When La2IrAgGa (space group P21/m, monoclinic) is calculated with r²SCAN, the unscreened plasma frequency is 2.85 eV, the √⟨v_F²⟩ is 3.31 ×10⁵ m/s, the product of resistivity and mean free path is 21.8 ×10⁻¹⁶ Ω m², the plasma frequency along the direction where it is lowest is 2.43 eV, the Drude plasma energy (maximum over directions) is 3.21 eV and the best-axis ρλ is 17.4 ×10⁻¹⁶ Ω m². We ran r2SCAN+rVV10 on C20H22N2NiO10S2 (space group P-1, triclinic) and found that its ∂E_g/∂p is -135 meV/GPa, its computed volumetric deformation potential of the energy gap is 2.32 eV, its computed direct-gap volume deformation potential a_V is 2.21 eV and its K is 17.2 GPa. We ran r²SCAN on ScMg4Pt5 (space group P4/mmm, tetragonal) and found that its unscreened plasma frequency is 6.01 eV, its √⟨v_F²⟩ is 8.94 ×10⁵ m/s, its product of resistivity and mean free path is 12.7 ×10⁻¹⁶ Ω m², its plasma frequency along the direction where it is lowest is 4.76 eV, its Drude plasma energy (maximum over directions) is 6.55 eV and its best-axis ρλ is 10.9 ×10⁻¹⁶ Ω m². We ran r²SCAN on TiV4Si3 (space group I4/mcm, tetragonal) (remark: With all its spins parallel, the crystal lies 6.3 meV per spin above this order in r2SCAN, which is far less than in the model. So its spins don't follow the model, and none of these values can be relied on) and found that its Néel transition temperature is 324 K, its MFA critical temperature T_c is 481 K, its Curie–Weiss θ is -462 K, its width of the magnon spectrum is 322 meV, its max. magnon speed is 95 km s⁻¹ and its velocity of the slowest spin waves is 73 km s⁻¹. When LiPaTa2O8 (space group C2/m, monoclinic) is calculated with r²SCAN, the energy above the hull (EAH) is 83 meV per atom, the cohesive energy is 7.06 eV/atom, the ρ_calc is 7.93 g/cc and the DFT+SOC formation energy is -3.188 eV/atom. We ran r²SCAN on KC2O2N5 (space group P-1, triclinic) and found that its elastic stiffness constant C45 is 1.4 GPa, its elastic stiffness constant C46 is -1.4 GPa and its elastic stiffness constant C56 is -2.2 GPa. When Sr4SnSe5 (space group I4, tetragonal) is calculated with r2SCAN+rVV10, the average phonon frequency of the Sr atoms is 116 1/cm, the average phonon frequency of the Sn atoms is 80 1/cm and the average phonon frequency of the Se atoms is 119 1/cm. We ran r²SCAN on SrMn6Ge6 (space group Cmmm) and found that its mean Bader effective charge Q_B of Sr is 1.28 e, its mean Bader effective charge Q_B of Mn is 0.48 e and its mean Bader effective charge Q_B of Ge is -0.69 e. We ran HSE on CaCrP2O7 (space group P-1, triclinic) and found that its computed band gap is 4.5 eV. We ran r²SCAN on Ca3Ga4 (space group Immm, orthorhombic) and found that its elastic shear modulus is 21 GPa and its Young modulus is 54 GPa. We ran WC on Cs2PdSe2 (space group Immm, orthorhombic) (remark: doubtful) and found that its effective mass of electrons is 0.95 m0. When Ca2Cu4GeSi (space group P-3m1, trigonal) is calculated with r²SCAN, the formation energy from the elements is -0.3 eV/atom. We ran HSE on CaTe (space group Pm-3m, cubic) (at 1.5 GPa) and found that its computed E_g (direct) is 0.324 eV. When a random alloy of Cd0.979Sr0.021S (space group P63mc, hexagonal) is calculated with r2SCAN+rVV10, the V/N is 25 Å³/atom. When KPt2Pb2 (space group C2/m) is calculated with r²SCAN, the lightness in the CIE L*a*b* color space is 77, the CIELAB a* is 1, the CIELAB b* is 6 and the C*_ab is 6. We ran HSE on PbMgMn2F8 (space group Cmmm, orthorhombic) and found that its computed minimum direct energy gap is 5.15 eV and its computed band gap with SOC is 4.76 eV. When PtAu2F8 (space group P-1, triclinic) (at 300 K) is calculated with r2SCAN+rVV10, the cutoff frequency for 50% of the phonon heat transport in 100 nm grains is 43 1/cm and the cutoff frequency for 90% of the phonon heat transport in 100 nm grains is 151 1/cm. We ran r2SCAN+rVV10 on NiRhTe4 (space group C2/m, monoclinic) and found that its minimum nickel–tellurium bond distance d_min is 2.58 Å and its minimum rhodium–tellurium bond distance d_min is 2.64 Å. We ran EAM (force field) on CoAl12 (space group Im-3) and found that its isotropic aggregate V_P is 5.675 km s⁻¹, its polycrystalline shear wave velocity is 2.727 km s⁻¹ and its Debye temperature derived from elastic moduli is 358.7 K. When CaFeOTe (space group P21/m, monoclinic) (+2% biaxial strain in the (001) plane, other dimensions held) is calculated with r²SCAN, the total magnetic moment per atom is 0.0 μB/atom. When AlGaTe3 (space group Cc) (+2% biaxial strain in the (100) plane) is calculated with HSE, the minimum optical phonon frequency ω_min at the Γ point (imaginary modes negative) is 36.14 1/cm. When PbSnTe2 (space group R3m, rhombohedral) is calculated with r2SCAN+rVV10, the ∂E_g/∂p is -283 meV/GPa, the computed volumetric deformation potential of the energy gap is 8.06 eV and the K is 28.5 GPa. We ran r2SCAN+U on FeInTeO6 (space group P42nm, tetragonal) (at 300 K) and found that its cutoff frequency for 50% of the phonon heat transport in 100 nm grains is 100 1/cm and its cutoff frequency for 90% of the phonon heat transport in 100 nm grains is 217 1/cm. When the (001) surface of Au6Ag5Ge (space group Immm, orthorhombic) (12.2 Å film) is calculated with r2SCAN+SOC (remark: doubtful: it includes the strain energy of another functional's geometry), the specific surface energy is 1.1 J m⁻². We ran r2SCAN+U on K4U3TiO12 (space group I4/mmm, tetragonal) and found that its energy above the hull (EAH) is 52 meV per atom and its ρ_calc is 6.22 g/cc. When K2Sn3Cl8 (space group C2/m, monoclinic) is calculated with r2SCAN+rVV10, the mean Bader effective charge Q_B of K is 0.88 e, the mean Bader effective charge Q_B of Sn is 1.32 e and the mean Bader effective charge Q_B of Cl is -0.71 e. We ran r²SCAN on Ce2N2H (space group P-3m1) and found that its nitrogen electric field gradient (V_zz) is 1.17 ×10²¹ V/m², its N quadrupolar asymmetry parameter η_Q is 0.00, its absolute value of the nuclear quadrupole coupling constant of nitrogen is 0.577 MHz, its frequency of the uppermost N NQR line is 0.433 MHz, its hydrogen electric field gradient (V_zz) is -0.05 ×10²¹ V/m² and its H quadrupolar asymmetry parameter η_Q is 0.00. We ran r2SCAN-L on Ti3Sn (space group I4/mmm, tetragonal) (remark: doubtful: it includes the strain energy of another functional's geometry) and found that its formation energy from the elements is -0.3 eV/atom. We ran HSE on P on Ge's site next to Sn on Ge's site in zinc-blende SiGe (space group F-43m) (an ordered alloy) (remark: P_Ge–Sn_Ge(+1) can rearrange into a lower defect; Sn_Ge(0) can rearrange into a lower defect) and found that its binding energy (positive = bound) for Fermi level at the valence band maximum is 0.02 eV, its binding energy (positive = bound) for Fermi level in the middle of the gap is 0.02 eV, its binding energy (positive = bound) for Fermi level at the conduction band minimum is 0.02 eV and its binding energy (positive = bound) for neutral pair from neutral constituents is 0.02 eV. We ran HSE on Y2ScGaN4 (space group Pmmm, orthorhombic) and found that its computed E_g (direct) is 1.526 eV. When (ClO2)RuF6 (space group P2/c, monoclinic) is calculated with r2SCAN+rVV10, the energy above the hull (EAH) is 0.0 meV per atom, the cohesive energy is 3.24 eV/atom and the ρ_calc is 3.45 g/cc. We ran HSE on Cl_i diffusion in InP (space group F-43m, cubic) (zinc-blende, 1+ charge state) and found that its 3D migration barrier is 1.27 eV.